DFT results

Compound; Method; Remark; Result
Zn0.9375Mg0.0625S0.0625Se0.9375/ZnS0.3125Se0.1875Te0.5 on GaAs(001); HSE06 + spin-orbit coupling; -; "conduction band offset Ec(ZnS0.3125Se0.1875Te0.5) − Ec(Zn0.9375Mg0.0625S0.0625Se0.9375) 0.359 eV; valence band offset Ev(Zn0.9375Mg0.0625S0.0625Se0.9375) − Ev(ZnS0.3125Se0.1875Te0.5) -0.701 eV; computed energy gap of Zn0.9375Mg0.0625S0.0625Se0.9375 2.402 eV; computed energy gap of ZnS0.3125Se0.1875Te0.5 2.060 eV"
In0.4375Ga0.5625As0.75P0.25/In0.4375Al0.5Ga0.0625As interface grown on In0.375Al0.625As(001); HSE06 + spin-orbit coupling; -; "conduction band offset Ec(In0.4375Al0.5Ga0.0625As) − Ec(In0.4375Ga0.5625As0.75P0.25) 0.343 eV; valence band offset Ev(In0.4375Ga0.5625As0.75P0.25) − Ev(In0.4375Al0.5Ga0.0625As) 0.192 eV; computed energy gap of In0.4375Ga0.5625As0.75P0.25 0.935 eV; computed energy gap of In0.4375Al0.5Ga0.0625As 1.47 eV"
AlN/Al0.0625Ga0.9375N interface grown on Al0.0625Ga0.9375N(0001); HSE06 + spin-orbit coupling; -; "conduction band offset Ec(Al0.0625Ga0.9375N) − Ec(AlN) -1.292 eV; computed energy gap of AlN 5.115 eV; computed energy gap of Al0.0625Ga0.9375N 3.355 eV"
ZnS0.125Se0.875/Hg0.5625Zn0.3125Cd0.125S on GaAs(001); HSE06 + spin-orbit coupling; -; "conduction band offset Ec(Hg0.5625Zn0.3125Cd0.125S) − Ec(ZnS0.125Se0.875) -1.247 eV; valence band offset Ev(ZnS0.125Se0.875) − Ev(Hg0.5625Zn0.3125Cd0.125S) 0.137 eV; computed energy gap of ZnS0.125Se0.875 2.362 eV; computed energy gap of Hg0.5625Zn0.3125Cd0.125S 1.252 eV"
Zn0.1875Cd0.8125Se/Cd0.5Mg0.5S0.25Se0.5Te0.25 interface grown on GaSb(001); HSE06 + spin-orbit coupling; -; "conduction band offset Ec(Cd0.5Mg0.5S0.25Se0.5Te0.25) − Ec(Zn0.1875Cd0.8125Se) 0.557 eV; valence band offset Ev(Zn0.1875Cd0.8125Se) − Ev(Cd0.5Mg0.5S0.25Se0.5Te0.25) 0.00149 eV; computed energy gap of Zn0.1875Cd0.8125Se 1.44 eV; computed energy gap of Cd0.5Mg0.5S0.25Se0.5Te0.25 2.00 eV"
InAs/InP0.625Sb0.375 on InAs(001); HSE06 + spin-orbit coupling; -; "conduction band offset Ec(InP0.625Sb0.375) − Ec(InAs) 0.445 eV; valence band offset Ev(InAs) − Ev(InP0.625Sb0.375) -0.214 eV; computed energy gap of InAs 0.300 eV; computed energy gap of InP0.625Sb0.375 0.531 eV"
K0.5Na0.5Ta0.5Sb0.5O3/LaAl0.5Y0.5O3 on K0.5Na0.5Ta0.5Sb0.5O3(001); a dielectric-dependent hybrid + spin-orbit coupling; this method failed a lab check: barrier for electrons; conduction band offset Ec(LaAl0.5Y0.5O3) − Ec(K0.5Na0.5Ta0.5Sb0.5O3) 1.875 eV
GaN/In0.1875Al0.1875Ga0.625N interface grown on GaN(0001); HSE06 + spin-orbit coupling; -; "conduction band offset Ec(In0.1875Al0.1875Ga0.625N) − Ec(GaN) -0.279 eV; computed energy gap of GaN 3.223 eV; computed energy gap of In0.1875Al0.1875Ga0.625N 2.895 eV"